Simulation summary

Within r2SCAN+rVV10, Pt3AlO8 [R-3m, #166] is found to have a plasma frequency ωp of 0.69 eV, an RMS Fermi velocity of 0.92 ×10⁵ m/s, a bulk resistivity × electron mean free path of 106 ×10⁻¹⁶ Ω m², a lowest plasma frequency ωp of 0.40 eV, a largest principal plasma frequency of 0.80 eV and a product of bulk resistivity and mean free path (ρ0λ) along the optimal axis of 83.9 ×10⁻¹⁶ Ω m². Lu2AsBi [R-3m] (+2.4% biaxial strain in the (0001) plane) was studied in PBEsol (remark: without LO-TO splitting), where its highest phonon wavenumber at q = 0 (without LO–TO splitting) equals 160 cm-1. ZrAlSe [P4/nmm, #129] was studied in HSE06 (remark: without LO-TO splitting), where its highest phonon wavenumber at q = 0 (without LO–TO splitting) equals 384 cm-1. Within r2SCAN+SOC, holes in Sr3Ga3Ge2TaO14 [P321] (remark: The holes are so heavy that they may hop rather than move in bands, which the calculation assumes) is found to have a thermoelectric power (TEP) at 900 K with doping of 1e+18 per cubic centimetre of 827 μV K⁻¹, a thermoelectric power (TEP) at 900 K with doping of 1e+19 per cubic centimetre of 628 μV K⁻¹, a thermoelectric power (TEP) at 900 K with doping of 1e+20 per cubic centimetre of 430 μV K⁻¹ and a thermoelectric power (TEP) at 900 K with doping of 1e+21 per cubic centimetre of 230 μV K⁻¹. TlSeS2 [P1, #1] was studied in HSE06, where its computed minimum direct energy gap equals 1.82 eV. Within r2SCAN, Sc2WNi9 [P4/mmm, #123] is found to have a resistivity–mean free path product along the worst axis of 196 ×10⁻¹⁶ Ω m². Li2MnBr4 [Cmmm, #65] was studied in r2SCAN+U and HSE06, where its electronic part of the relative permittivity (εel) equals 3.35, its ionic contribution to the dielectric constant equals 7.50, its refr. index equals 1.83, its linear birefringence equals 0.064, its reflectance R (hν < Eg) equals 0.086 and its electronic polarizability αe equals 17.6 Å³ per formula unit. Within r2SCAN, Sc2Cu4Zn3 [C2/m, #12] is found to have a DOS(EF) of 0.48 per eV per atom. Within r2SCAN, NaMn2Cl6 [C2/m, #12] is found to have a formation energy of -1.60 eV per atom. Within r2SCAN shifted to the HSE06 gap, Ta2CoIrGe2 [Pm] is found to have a computed absorption edge offset above Eg of 0.60 eV, a lowest photon energy with direct absorption coefficient α_dir ≥ 10 μm⁻¹ of 2.54 eV, an optical absorption coefficient for vertical transitions at a wavelength of 589 nm of 0.64 per μm and a photovoltaic efficiency limit of a 0.5 μm film from direct optical transitions of 14.9 %. CaAu2(SO4)4 [C2/m, #12] was studied in r2SCAN (remark: without LO-TO splitting), where its highest phonon wavenumber at q = 0 (without LO–TO splitting) equals 1316 cm-1. Hf2Rh2Al [Immm, #71] was studied in r2SCAN, where its electron occupation of the 5d subshell per hafnium atom equals 2.9, its centre of gravity of the occupied Hf 5d states with respect to the Fermi energy equals -2.63 eV, its electron occupation of the 4d subshell per rhodium atom equals 8.3, its centre of gravity of the occupied Rh 4d states with respect to the Fermi energy equals -3.23 eV, its electron occupation of the 3p subshell per aluminum atom equals 2.3 and its centre of gravity of the occupied Al 3p states with respect to the Fermi energy equals -3.38 eV. Within r2SCAN+rVV10, Pt4CuSb3 [P6_3/mmc, #194] is found to have a D_calc of 13.38 g/cm3, a formation energy with respect to competing phases of 21 meV per atom, a cohesive energy Ec of 4.97 eV per atom and a DOS(EF) of 0.40 per eV per atom. MgZr4C2Bi [P-6m2, #187] was studied in r2SCAN, where its electron occupation of the 4d subshell per zirconium atom equals 3.0, its centre of gravity of the occupied Zr 4d states with respect to the Fermi energy equals -2.46 eV, its electron occupation of the 2p subshell per carbon atom equals 3.3, its centre of gravity of the occupied C 2p states with respect to the Fermi energy equals -3.39 eV, its electron occupation of the 6s subshell per bismuth atom equals 1.7 and its centre of gravity of the occupied Bi 6s states with respect to the Fermi energy equals -11.78 eV. ScTi5Rh6 [Cmmm, #65] was studied in r2SCAN, where its resistivity–mean free path product along the worst axis equals 27.3 ×10⁻¹⁶ Ω m². Within PBEsol, NbW4V5 [P4/mmm] is found to have a compression modulus of 244 GPa. a PdAs2/AlGaN2 (000-1) Schottky junction was studied in r2SCAN, where its interfacial energy equals 2.36 J m⁻². A native molybdenum interstitial in Y6MoO12 [R-3, #148] was studied in r2SCAN with HSE06 band edges (remark: further charges may be stable), where its number of unpaired electrons (q = +6) equals 0.00, its number of unpaired electrons (q = +5) equals 1, its number of unpaired electrons (q = +4) equals 0.00, its number of unpaired electrons (q = +3) equals 1 and its number of unpaired electrons (q = +2) equals 0.00. BaSrCaFeO6 [F-43m] was studied in HSE06, where its mean density of states in a window of roughly ±0.2 eV centred on EF equals 0.279 states/eV per atom, its spin polarization near EF equals -100 % and its maximum atom-resolved spin moment equals 2.605 Bohr magnetons. Within r2SCAN, Fr3Ca2H7 [I4/mmm, #139] is found to have a ratio of bulk to shear moduli (K/G) of 1.49, a longitudinal sound velocity of 2.75 km/s, a speed of sound (transverse waves) of 1.64 km/s, an average speed of sound of 1.81 km/s, a Debye characteristic temperature of 191 K and a glass limit of κ_lat of 0.42 W/(m·K). Within r2SCAN+SOC, holes in Y2O2(CN2) [P-3m1] is found to have a thermoelectric power (TEP) at 600 K with doping of 1e+18 per cubic centimetre of 809 μV K⁻¹, a thermoelectric power (TEP) at 600 K with doping of 1e+19 per cubic centimetre of 610 μV K⁻¹, a thermoelectric power (TEP) at 600 K with doping of 1e+20 per cubic centimetre of 412 μV K⁻¹ and a thermoelectric power (TEP) at 600 K with doping of 1e+21 per cubic centimetre of 213 μV K⁻¹. Within PBE0, a defect pair of an interstitial fluorine atom and oxygen-site carbon in monoclinic ZrO2 (remark: C_O–F_i(+4) can rearrange into a lower defect; C_O–F_i can rearrange into a lower defect; F_i can rearrange into a lower defect) is found to have an E_bind (positive = bound) for C_O⁺⁵ + F_i⁻¹ → (C_O–F_i)⁺⁴ of 2.48 eV. Within r2SCAN+rVV10, Al4GeSb2Te [I-42m, #121] is found to have a max. principal κL (300 K, BTE, r2SCAN) of 28.82 W/(m·K). AgSbF6 [R-3, #148] was studied in HISS, where its effective mass of electrons equals 0.62 m_0.